Computed values

Crystal & Symmetry & Case & Functional & Result \\
\hline
BaMg$_2$Ga & P4/nmm & - & r2SCAN & permittivity at 633 nm (ε1) -7.6; permittivity at 633 nm (ε2) 21 \\
Ge$_2$TeS$_3$ & C2 & uniaxial strain ∥ [010]: -0.5% & r2SCAN & onset of strong absorption (10 per μm) 2.481 eV; reflectance at 589 nm 25.95 %; refractive index at 589 nm 3.077; extinction coefficient at 589 nm 0.018; refractive index at 193 nm 1.979; extinction coefficient at 193 nm 1.551 \\